Computed values

Pb4CdS3Se2 (space group I4/mmm) by HSEsol -> calculated minimum direct energy gap 0.936 eV
PbSi7C2 (space group Imm2) by PBEsol -> near-Fermi-level density of states (DOS, window half-width ≈ 0.2 eV) 0.214 states/eV per atom
CuPdO2 (space group Pmna) by r2SCAN (remark: without LO-TO splitting) -> highest optical phonon frequency at Γ 632 cm^-1
Cd2BaK2Te4 (space group C2/m, No. 12) by PBEsol -> calculated minimum direct energy gap 1.339 eV
AgTeO5N (space group Pbcn, No. 60) by r2SCAN -> shear elastic modulus 14.9 GPa, Young modulus 40.9 GPa, lateral contraction ratio ν 0.37, ρ 5.22 g cm⁻³, bulk modulus B 47.9 GPa, universal anisotropy index A^U 3.7
AlGaSSe2 (space group Cc, No. 9), (001) plane strained biaxially by -1.5% by PBEsol -> strain energy 2.816 meV/atom, average in-plane stress (tensile positive) -1.343 GPa
Ag3LiNa2C6 (space group R32, No. 155) by HSE06 -> ρ 3.032 g cm⁻³, average distance from each atom to its closest neighbor 1.758 angstrom, unit-cell edge length a 7.308 angstrom, length of lattice vector c 15.93 angstrom, average distance d_avg from Li to the 6 nearest atoms 2.325 angstrom, average distance d_avg from Na to the 6 nearest atoms 2.615 angstrom
Be2SnGeP4 (space group I-4) by PET-OMAD-S (machine-learned potential) -> elastic tensor component C44 62.65 GPa, ν_H 0.240, longitudinal wave velocity of the polycrystalline aggregate 6.237 km s⁻¹, transverse acoustic velocity v_T in polycrystalline form 3.646 km s⁻¹, elastic-constant Debye temperature T_D 456.0 K
MgFeO5P (space group Cc, No. 9) by r2SCAN+U -> m*_DOS (electrons) 40 m0, conduction band effective density of states N_c at 300 K 6.4e+21 cm⁻³, energy distance to the next-lowest conduction band with the same spin orientation 0.00 eV, effective mass of a hole (m*_h) 2.5 m0, hole density-of-states effective mass 7.7 m0, effective density of states in the valence band at 300 K 5.4e+20 cm⁻³
amorphous Ge0.17Te0.09Se0.74 by r2SCAN+rVV10 (remark: a learned potential made the glass) -> harmonic lattice specific heat C_V at 500 K 0.297 J/(g K), harmonic lattice specific heat C_V at 600 K 0.299 J/(g K)
Ba3Zr2O7 (space group I4/mmm), Zr on Ba's site, site 4e at 0 0 0.19 by r2SCAN with HSE06 band edges (remark: further charges may be stable) -> spectral width of the emission at T = 300 K (h⁺ capture, initial q = +1) 0.67 eV
Sn3Pt2IrLa3 (space group P-62m, No. 189) by r2SCAN -> imaginary dielectric function ε_2 (interband only) at 3 eV 16, imaginary dielectric function ε_2 (interband only) at 5 eV 11
Sc2CuO (space group R3m, No. 160), (0001) plane strained biaxially by -1.5% by r2SCAN -> near-Fermi-level density of states (DOS, window half-width ≈ 0.2 eV) 0.684 states/eV per atom, ⟨v_F⟩ 2.329 10⁵ m/s, strain energy 4.431 meV/atom, average in-plane stress (tensile positive) -3.362 GPa
InCo2Y3 (space group P4/mmm, No. 123) by r2SCAN -> absorption cross section per unit volume of a small sphere in water from 400 to 700 nm 12 μm²/μm³, absorption cross section per unit volume of a small sphere in water from 700 to 1350 nm 6.6 μm²/μm³
SnZnCaO4 (space group Imma, No. 74) by r2SCAN -> zz component of the Ca electric-field-gradient tensor in its principal axis system -0.39 ×10²¹ V/m², Ca-site field-gradient asymmetry parameter 0.26, magnitude of the Ca quadrupole coupling constant 0.383 MHz, highest pure quadrupole resonance frequency of calcium 0.081 MHz, zz component of the Zn electric-field-gradient tensor in its principal axis system 5.57 ×10²¹ V/m², Zn-site field-gradient asymmetry parameter 0.53
Ni9Fe2V (space group Immm, No. 71) by PBEsol -> calculated E_gap 0.00 eV